When K2FeGe3Se8 (P2_1, monoclinic) is calculated with HSEsol, the magnetic moment is 0.00 μ_B/atom.
When the Sc-Ni-Ru compound Sc6Ni2Ru (Immm, orthorhombic) is calculated with r²SCAN, the magnetic moment is 0.06 μ_B/atom.